DFT results

1. thorium gallium arsenide (Th$_{2}$GaAs) [P4/mmm, tetragonal]: DFT (r2SCAN) conventional cell volume (4 atoms) 111.4 Å³, volume per atom 27.84 Å³
2. cesium thallium selenide (CsTlSe) [F-43m, cubic]: hybrid DFT (HSE06) cell volume V 2572 Å³, number of atoms in the cell 48
3. Al$_{5}$P$_{3}$As$_{2}$ [R3m, rhombohedral]: DFT (PBE) volume of the unit cell (hexagonal axes) 656.7 Å³, number of formula units Z 3, volume per atom 21.89 Å³
4. Pt$_{4}$Ge$_{2}$As$_{3}$Se$_{3}$ [P2$_{1}$, monoclinic]: DFT (r2SCAN) cell volume (24 atoms) 447.6 Å³, volume per atom 18.65 Å³
5. Au2O(CO3) [P-1]: r²SCAN+rVV10 cell volume V 191.9 Å³, number of atoms in the cell 14
6. tetragonal perovskite SrRuO$_{3}$ [I4/mcm, tetragonal]: RPBE volume of the unit cell (Z = 4) 256.6 Å³
7. La$_{3}$AsO$_{6}$ [R-3, rhombohedral]: SevenNet-l3i5 (machine-learned potential) volume of the unit cell (hexagonal axes) 1018 Å³, number of formula units Z 6
8. Ga$_{2}$AlPAs$_{2}$ [I-4m2, tetragonal]: GFN1-xTB (tight binding) volume of the unit cell 272.1 Å³, number of formula units Z 2, volume per atom 22.67 Å³
9. K4LiSn2N3 [P212121]: DFT (r2SCAN) volume of the unit cell 2290 Å³, number of formula units Z 8
10. cubic GaSb: r²SCAN+D4 volume of the conventional unit cell (Z = 4) 228.0 Å³, volume per atom 28.49 Å³
11. ZrPtS$_{3}$Se [Cm, monoclinic]: HSE06+D3(BJ) cell volume (12 atoms) 240.9 Å³
12. Cu2Se [P43212]: DFT (PBEsol) conventional cell volume (Z = 4) 189.2 Å³, volume per atom 15.77 Å³
13. magnesium cobalt oxide (Mg$_{3}$CoO$_{4}$) [Pm-3m, cubic]: PBE+U volume of the unit cell (8 atoms) 77.68 Å³, volume per atom 9.710 Å³
14. CaCuTeF [P4/nmm, tetragonal]: PET-MAD-S 1.6+D3(BJ) (machine-learned potential) conventional cell volume 148.2 Å³, number of formula units Z 2
15. Ta$_{3}$SbO$_{10}$ [P4mm, tetragonal]: DFT (PBE) unit cell volume (14 atoms) 265.2 Å³, volume per atom 18.94 Å³
16. platinum silicide (PtSi) [P2$_{1}$3, cubic]: PET-MAD-S 1.6 (machine-learned potential) volume of the unit cell 119.5 Å³, number of formula units Z 4